According to DFT (r2SCAN), zircon-type ScPO4 (I41/amd) has a magnetic moment of 0.00 μB/formula unit.
According to DFT (PBE), BMn (I41/amd) has a magnetic moment of 1.67 μB/formula unit.
According to DFT (r2SCAN), In3LuY3Zr (P-31m) has a magnetic moment of 0.00 μB/formula unit.
At the DFT (PBEsol) level, CdCu2O3 (P3m1) (remark: doubtful) shows a magnetic moment of 0.41 μB/formula unit.